First-principles data

SevenNet-l3i5 (machine-learned potential) run on Cu₂AgNi₃O₆ (space group No. 12) (remark: doubtful: the cell and its end members may not have kept one structure) finished: energy of mixing from CuNiO2 and AgNiO2 in the C2/m structure = 32.05 meV/atom